Calculated properties

hybrid DFT (HSE06) gives Zn3Al2Te6 in R3 a hole Fermi surface complexity factor (HSE06) of 1.5, a HSE06 hole effective mass along the lightest direction of 0.45 m_e, a largest eigenvalue of the HSE06 hole effective mass tensor of 1.28 m_e, a minimum same-k energy spacing between the topmost valence band and the next near the valence band maximum in HSE06 of 0.00 eV, an assured p-type complexity factor at the HSE06 level of 1.5 and an assured hole density-of-states effective mass (HSE06) of 1.05 m_e.